According to r²SCAN with HSE06 band edges, the C_P defect in Na2Ge3P3 [C2/m, #12] (4i site at (0.37, 0, 0.44), under the growth conditions most favorable for the defect) (remark: further charges may be stable) has a formation energy with Fermi level at valence band top (charge -1) of 2.93 eV.
According to r²SCAN with HSE06 band edges, interstitial H in CaSe2O5 [Pbca] (in the growth that favours it most) has a formation energy with Fermi level at valence band top (charge +1) of -1.09 eV, a formation energy with Fermi level at valence band top (charge 0) of 1.41 eV and a formation energy with Fermi level at valence band top (charge -1) of 4.53 eV.
According to r²SCAN+rVV10 with HSE06 band edges, the N_S defect in InSbS3 [Pnma, #62] (4c site (0.31, 0.25, 0.21), most favorable growth conditions for this defect) has a formation energy with Fermi level at valence band top (charge +3) of 0.55 eV, a formation energy with Fermi level at valence band top (charge +2) of 1.71 eV, a formation energy with Fermi level at valence band top (charge +1) of 2.31 eV, a formation energy with Fermi level at valence band top (charge 0) of 3.07 eV and a formation energy with Fermi level at valence band top (charge -1) of 3.49 eV.
According to r²SCAN+rVV10 with HSE06 band edges, Na on Sn's site in K3Na2SnP3 [Cmce] (in the growth that favours it most) (remark: further charges may be stable) has a formation energy with Fermi level at valence band top (charge +2) of 1.14 eV, a formation energy with Fermi level at valence band top (charge +1) of 1.55 eV, a formation energy with Fermi level at valence band top (charge 0) of 2.09 eV, a formation energy with Fermi level at valence band top (charge -1) of 2.52 eV, a formation energy with Fermi level at valence band top (charge -2) of 3.56 eV and a formation energy with Fermi level at valence band top (charge -3) of 5.30 eV.
According to r²SCAN with HSE06 band edges, the Cl_O defect in ZnC2O4 [P21/c, #14] (4e site, x = 0.2, y = 0.2, z = 0.82, in the growth limit that most favours the defect) has a formation energy with Fermi level at valence band top (charge 0) of 2.84 eV and a formation energy with Fermi level at valence band top (charge -1) of 7.21 eV.
At the r²SCAN with HSE06 band edges level, the Ca_Na defect in PtNa2H6 [Fm-3m, #225] (in equilibrium with the competing phases the host would decompose into) shows a formation energy with Fermi level at valence band top (charge +1) of -3.48 eV and a formation energy with Fermi level at valence band top (charge 0) of 0.99 eV.
At the r²SCAN with HSE06 band edges level, the Co_As defect in Cu4KAsS4 [P21, #4] (at the chemical potential limit most favorable to the defect) (remark: further charges may be stable) shows a formation energy with Fermi level at valence band top (charge 0) of 1.60 eV, a formation energy with Fermi level at valence band top (charge -1) of 2.76 eV and a formation energy with Fermi level at valence band top (charge -2) of 4.81 eV.
According to r²SCAN with HSE06 band edges, the O_i defect in K4B10O19H4 [C2/c, #15] (at the chemical potential limit most favorable to the defect) has a formation energy with Fermi level at valence band top (charge +1) of 2.65 eV, a formation energy with Fermi level at valence band top (charge 0) of 2.63 eV, a formation energy with Fermi level at valence band top (charge -1) of 5.05 eV and a formation energy with Fermi level at valence band top (charge -2) of 8.50 eV.
At the r²SCAN with HSE06 band edges level, the N_O defect in Zn2Sr2O2SeS [P3m1, #156] (defect on 1c at 2/3, 1/3, 0.43, in the growth limit where it forms most readily) shows a formation energy with Fermi level at valence band top (charge +1) of 2.74 eV, a formation energy with Fermi level at valence band top (charge 0) of 3.01 eV and a formation energy with Fermi level at valence band top (charge -1) of 4.70 eV.
At the r²SCAN+rVV10 with HSE06 band edges level, the Si_Al defect in AlGaSb2 [P-4m2, #115] (at the chemical potential limit most favorable to the defect) shows a formation energy with Fermi level at valence band top (charge +1) of 0.14 eV, a formation energy with Fermi level at valence band top (charge 0) of 1.23 eV and a formation energy with Fermi level at valence band top (charge -1) of 2.75 eV.
According to r²SCAN with HSE06 band edges, S on N's site in Ba(N3)2 [P21/m] (site 2e at 0.78 0.25 0.58, in equilibrium with the phases into which the crystal would decompose) (remark: further charges may be stable) has a formation energy with Fermi level at valence band top (charge +1) of 1.51 eV, a formation energy with Fermi level at valence band top (charge 0) of 3.59 eV and a formation energy with Fermi level at valence band top (charge -1) of 6.31 eV.
According to r²SCAN with HSE06 band edges, the Ge_Si defect in Si2ON2 [Cmc21, #36] (at the chemical potential limit most favorable to the defect) has a formation energy with Fermi level at valence band top (charge 0) of 1.48 eV, a formation energy with Fermi level at valence band top (charge -1) of 7.29 eV, a formation energy with Fermi level at valence band top (charge -2) of 12.02 eV, a formation energy with Fermi level at valence band top (charge -3) of 18.88 eV and a formation energy with Fermi level at valence band top (charge -4) of 25.68 eV.
According to r²SCAN with HSE06 band edges, the O_i defect in WY6O12 [R-3, #148] (at the chemical potential limit most favorable to the defect) has a formation energy with Fermi level at valence band top (charge +2) of 0.72 eV, a formation energy with Fermi level at valence band top (charge +1) of 1.34 eV, a formation energy with Fermi level at valence band top (charge 0) of 2.48 eV, a formation energy with Fermi level at valence band top (charge -1) of 4.75 eV and a formation energy with Fermi level at valence band top (charge -2) of 6.13 eV.
According to r²SCAN with HSE06 band edges, the H_i defect in La2O2Te [I4/mmm, #139] (at the chemical potential limit most favorable to the defect) has a formation energy with Fermi level at valence band top (charge +1) of 0.84 eV and a formation energy with Fermi level at valence band top (charge -1) of 2.94 eV.
At the r²SCAN+rVV10 with HSE06 band edges level, the Sn_In defect in InMg2LiSe4 [Pmn21, #31] (at the chemical potential limit most favorable to the defect) shows a formation energy with Fermi level at valence band top (charge +1) of -1.29 eV, a formation energy with Fermi level at valence band top (charge 0) of 0.77 eV and a formation energy with Fermi level at valence band top (charge -1) of 3.22 eV.
According to r²SCAN with HSE06 band edges, the O_i defect in NbScO4 [Pnc2, #30] (at the chemical potential limit most favorable to the defect) has a formation energy with Fermi level at valence band top (charge +3) of -0.31 eV, a formation energy with Fermi level at valence band top (charge +1) of 1.59 eV, a formation energy with Fermi level at valence band top (charge 0) of 2.64 eV, a formation energy with Fermi level at valence band top (charge -1) of 5.49 eV and a formation energy with Fermi level at valence band top (charge -2) of 7.43 eV.